Calculated properties

r²SCAN+rVV10 gives KNaPb₂Se₃ (space group Cc) a volume of the conventional unit cell (28 atoms) of 898.8 Å³ and a volume per atom of 32.10 Å³.
DFT (r2SCAN) predicts that LaPdAl (space group P-6m2) has a volume of the conventional unit cell of 71.04 Å³, a number of atoms in the cell of 3 and a volume per atom of 23.68 Å³.
hybrid DFT (HSE06) predicts that Ba2GaAl (space group R3m) has a volume of the conventional unit cell (hexagonal axes) of 490.8 Å³ and a number of formula units Z of 3.
hybrid DFT (HSE06) gives CsHS2O7 (space group P-1) a volume of the conventional unit cell (22 atoms) of 377.9 Å³ and a volume per atom of 17.18 Å³.